DFT results

BaMn2O4 (barium manganese oxide) [P21/m, #11]
functional: PBEsol+DMFT at 600 K with no U on the anions
E(α = 5 μm⁻¹) in DMFT (insulator): 2.7 eV
DMFT absorption coefficient at 633 nm: 1.2 per μm
DMFT-calculated reflectivity R at λ = 633 nm: 16 %
energy gap of the paramagnetic state in the DFT+DMFT calculation of optical properties: 1.3 eV
solar absorptance αs of the 200 nm insulating film (DMFT): 23 %